Calculated properties

## ordered In0.25Ga0.75Sb0.5As0.5 (space group R3m, no. 160)
PET-OMat-S (machine-learned potential) results
lowest zone-centre optic mode frequency (negative when imaginary): 33.81 cm⁻¹

## SbSiTe3 (space group R-3), at 600 K
r2SCAN+rVV10 results
median speed of the phonons responsible for heat conduction along the easiest heat-flow direction: 1.3 km s⁻¹
median relaxation time τ of the heat carriers in the direction of maximum thermal conductivity: 9.1 ps

## Mn2SmGe2 (space group I4/mmm, no. 139)
r2SCAN results
remark: metallic, and in good metals electrons carry most of the heat
bulk-to-shear modulus ratio: 1.54
P-wave velocity V_P: 4.66 km s⁻¹
shear sound velocity: 2.75 km s⁻¹
v_m: 3.04 km s⁻¹
Θ_D: 342 K
κ_ph,min: 0.80 W m⁻¹ K⁻¹

## ordered CdTe0.2S0.8 (space group I-4m2, no. 119), temp. 300 K
r2SCAN+rVV10 results
median phonon MFP for thermal transport: 30 nm
κ-weighted median phonon speed: 1.5 km s⁻¹
median lifetime of heat-carrying phonons: 19 ps

## fcc Al (100) on tetragonal K2HgO2 (110)
r2SCAN+rVV10 results
shortest interatomic distance across the interface: 1.70 Å
interface dipole potential: 1.47 eV

## NiFe2Si3 (space group P212121, no. 19)
r2SCAN results
mean formation energy of a set of vacancies: 1.02 eV

## C14H12N2O8 (space group P-1, no. 2)
r2SCAN+rVV10 results
shear modulus: 12.5 GPa
tensile modulus: 32.6 GPa
transverse contraction ratio: 0.31
ρ: 1.77 g cm⁻³
bulk modulus −V(∂P/∂V): 20.0 GPa
universal anisotropy index A^U: 12

## PdLa4O8 (space group Cmmm, no. 65)
PET-OMAD-S (machine-learned potential) results
lowest zone-centre optic mode frequency (negative when imaginary): -157.2 cm⁻¹

## Cu2Te2Se (space group P-1, no. 2)
r2SCAN results
atomic volume: 24.4 Å^3/atom

## GaNiRuMg (space group F-43m, no. 216), (110) surface plane, film thickness 10.5 Å
BEEF-vdW results
remark: doubtful: it includes the strain energy of another functional's geometry
E_surf: 1.57 J/m^2

## orthorhombic Ti2La2O7 (space group Cmc21, no. 36)
r2SCAN results
n_a: 2.318
index of refraction for b-polarized light: 2.217
n (E ∥ c): 2.275

## In5Sb (space group Amm2, no. 38)
r2SCAN results
number of 5s electrons per indium atom in filled states: 1.3
barycentre of the filled part of the In 5s band referenced to the Fermi energy: -4.68 eV
number of 5p electrons per indium atom in filled states: 1.7
barycentre of the filled part of the In 5p band referenced to the Fermi energy: -3.56 eV
number of 5s electrons per antimony atom in filled states: 1.6
barycentre of the filled part of the Sb 5s band referenced to the Fermi energy: -8.98 eV